orthorhombic BaLaCuSi3 in Fmmm
functional: DFT (r2SCAN)
Vzz(Ba): -2.66 ×10²¹ V/m²
Ba quadrupolar asymmetry parameter ηQ: 0.08
Ba quadrupolar coupling constant CQ (absolute value): 15.2 MHz
frequency of the uppermost Ba NQR line: 7.60 MHz
Vzz(La): 1.94 ×10²¹ V/m²
La quadrupolar asymmetry parameter ηQ: 0.70